DFT results

| Compound | Symmetry | Functional | Result |
|---|---|---|---|
| Mn₆Ta₇B₂C₆ | P6/m | PBE | volume of the unit cell (21 atoms) 237.1 Å³ |
| VRu3 | Pm-3m | HISS | volume of the unit cell (4 atoms) 52.08 Å³ |
| La2Rh | P-3m1 | PBEsol | cell volume V 95.38 Å³; number of atoms in the cell 3 |
| GaNiLa | P4/nmm | PBEsol | cell volume 123.1 Å³; number of atoms in the cell 6 |